With HSE12, we obtain for Li5PSe (P4/mmm, No. 123) a volume of the unit cell (Z = 1) of 104.2 Å³.

Calculations on NbVB2 (Pmc21, No. 26) with HSE06 yield a volume of the unit cell (8 atoms) of 81.10 Å³.

With r²SCAN, we obtain for Li2Cd3SiTe6 (P1) a volume of the unit cell of 370.0 Å³ and a number of atoms in the cell of 12.

Calculations on CsRbCaCl4 (I4mm) with LDA yield a volume of the unit cell of 438.3 Å³ and a number of formula units Z of 2.

Calculations on YLuO3 (P3m1) with GGA-PBE yield a volume of the unit cell of 67.19 Å³ and a number of formula units Z of 1.

With PET-OMat-S (machine-learned potential), we obtain for fluorite-type cobalt disilicide a volume of the unit cell (Z = 4) of 153.7 Å³.

With PET-OMat-S (machine-learned potential), we obtain for NbMo (R-3m, No. 166) a volume of the unit cell (hexagonal axes, 6 atoms) of 104.9 Å³ and a volume per atom of 17.48 Å³.

With r2SCAN+rVV10, we obtain for RbAgTe (P4/nmm, No. 129) a volume of the unit cell (Z = 2) of 192.4 Å³ and a volume per atom of 32.06 Å³.

Calculations on Ag3Cu4 (I4/mmm, No. 139) with EAM (force field) yield a volume of the unit cell (14 atoms) of 196.4 Å³.

With SevenNet-0 (machine-learned potential), we obtain for Ca6SiGeO2 (Imm2, No. 44) a volume of the unit cell of 425.6 Å³ and a number of atoms in the cell of 20.

Calculations on InCrSe3 (P-3m1, No. 164) with r2SCAN+rVV10 yield a volume of the unit cell (10 atoms) of 245.3 Å³.

With r²SCAN, we obtain for Na2CuSbS4 (I-42m, No. 121) a volume of the unit cell (Z = 2) of 337.0 Å³.

Calculations on TiRh5 (Cmmm) with r²SCAN yield a volume of the unit cell of 166.7 Å³ and a number of atoms in the cell of 12.

Calculations on Ba2Au2CS (P-6m2, No. 187) with GGA-PBEsol yield a volume of the unit cell (6 atoms) of 137.9 Å³ and a volume per atom of 22.99 Å³.

With GGA-PBEsol, we obtain for Mg2CdAs2 (P-4m2) a volume of the unit cell of 106.5 Å³, a number of atoms in the cell of 5 and a volume per atom of 21.29 Å³.

Calculations on GeSnC (Ima2) with GGA-PBEsol yield a volume of the unit cell of 211.9 Å³ and a number of atoms in the cell of 12.

With GGA-PBEsol, we obtain for SnTiO3 (Amm2, No. 38) a volume of the unit cell of 124.1 Å³ and a number of formula units Z of 2.

With r²SCAN, we obtain for SnV6O12 (R-3, No. 148) a volume of the unit cell (hexagonal axes, Z = 3) of 569.4 Å³.

Calculations on Ge2Sn2SeTe3 (P4/mmm, No. 123) with LDA yield a volume of the unit cell of 215.2 Å³ and a number of atoms in the cell of 8.

With r2SCAN+rVV10, we obtain for C7H7ClN2 (P-1, No. 2) a volume of the unit cell of 345.1 Å³ and a number of atoms in the cell of 34.

With HSE06, we obtain for La5InSc2O12 (P1, No. 1) a volume of the unit cell (20 atoms) of 315.3 Å³.

With LAK, we obtain for Cs4Ba3Mg10P10 (Immm) a volume of the unit cell (54 atoms) of 1471 Å³ and a volume per atom of 27.24 Å³.

With r2SCAN-L, we obtain for Ru5Pt3 (P-6m2, No. 187) a volume of the unit cell of 116.3 Å³, a number of formula units Z of 1 and a volume per atom of 14.54 Å³.

With PET-MAD-S 1.6 (machine-learned potential), we obtain for RbTlMg2F6 (P4/mmm, No. 123) a volume of the unit cell of 134.3 Å³ and a number of atoms in the cell of 10.